Simulation summary

| compound | symmetry | method | magnetization M [μB/atom] |
|---|---|---|---|
| Ba3Ru2As2F4 | I4/mmm | r2SCAN | 0.0 |